First-principles data

formula	symmetry	functional	result
K3NaCr2Cl9	P-3m1, trigonal	r2SCAN+U+rVV10	⟨μ_spin(Cr)⟩ including induced moments 3.5 μB
LiFeMoO4Cl	P21/m, monoclinic	r2SCAN+U	⟨μ_spin(Fe)⟩ including induced moments 4 μB
Ag2CrF6	P42/mnm	r2SCAN	⟨μ_spin(Cr)⟩ including induced moments 1.99 μB
SnVO4	Cmmm, orthorhombic	r2SCAN+U	⟨μ_spin(V)⟩ including induced moments 1 μB